Computed values

At the r2SCAN+U level, CuSiO3 in P2_1/c, monoclinic shows a maximum local moment m_max of 0.75 μ_B, a magnetization of 0.00 T and a ferromagnetic stabilization energy relative to the lowest competing magnetic order of -1 meV per magnetic atom.